I1 Nd1 O1 (space group P4/nmm) by HSE06+D3(BJ) → theoretical band-gap energy 3.8 eV
Mg2 S1 Te3 Zn2 (space group Pmm2), +2% uniaxial strain parallel to [100] by r2SCAN → theoretical band-gap energy 1.7 eV